Simulation summary

At the PBE level, ScBN2 (Pmmn) shows a volume of the conventional unit cell (Z = 2) of 78.34 Å³. At the r²SCAN+rVV10 level, BaMgMo6S8 (P1) shows a volume of the conventional unit cell (16 atoms) of 308.3 Å³ and a volume per atom of 19.27 Å³. At the r2SCAN level, Nb2MoAl (Pm-3m) shows a volume of the conventional unit cell of 270.3 Å³ and a number of atoms in the cell of 16. At the r²SCAN+rVV10 level, Ag2TeSe3 (Cc) shows a volume of the conventional unit cell of 546.2 Å³ and a number of formula units Z of 4. According to PBEsol, WAlO4 (Cmmm) has a volume of the conventional unit cell of 118.9 Å³, a number of formula units Z of 2 and a volume per atom of 9.909 Å³. According to Stillinger-Weber (force field), zinc-blende CdTe (F-43m) has a volume of the conventional unit cell (Z = 4) of 275.4 Å³ and a volume per atom of 34.43 Å³. At the r2SCAN level, LaPt2B (P6222) shows a volume of the conventional unit cell (Z = 3) of 213.0 Å³ and a volume per atom of 17.75 Å³. According to r²SCAN+rVV10, TaW2S2Se4 (P3m1) has a volume of the conventional unit cell of 183.0 Å³ and a number of atoms in the cell of 9.